First-principles data

| crystal | space group | system | functional | computed band-gap energy [eV] | observed |
|---|---|---|---|---|---|
| Zn2CuNiSe4 | I-42m | - | LDA | 0.0 | - |
| CrP | I41md | - | PBEsol | 0.0 | - |
| IrRuLaBa3O9 | P63mc | - | HSE06 | 1.4 | - |
| Ni7La2P4 | Pmn21 | - | r2SCAN | 0.0 | - |
| ordered PbS0.2Se0.4Te0.4 | I4mm | - | HSE12 | 1.0 | - |
| alpha-CuN3 | - | structure relaxed at the r²SCAN level | DD-RSH-CAM with spin-orbit coupling | 3.5 | band gap 4.17 eV |
| Rh2V5Ta | P-4m2 | - | SCAN | 0.0 | - |
| ordered Ta0.75Nb0.25 | Cmcm | - | r2SCAN | 0.0 | - |
| LiMn2GeO6 | P1 | - | r2SCAN+U | 0.8 | - |
| RuSrSi2 | - | (010)-cut slab, around 8 Å in thickness, indices relative to the ordered structure's axes, outermost Ru exchanged for Os | HSE06 | 0.0 | - |
| Sc2O2Se | P-3m1 | - | LC-ωPBE | 7.0 | - |
| Cs2CaCd2Te4 | C2/m | - | PBEsol+D3 | 1.5 | - |
| Mg4NaAs3 | R-3m | - | r2SCAN | 1.5 | - |
| Ba2OS | Pmn21 | - | r2SCAN+rVV10 | 2.5 | - |
| PtTiGe | P21/m | using the VPtGe cell parameters | HISS+SOC | 0.0 | - |
| CrV5F24 | P2 | - | HSE06 | 2.7 | - |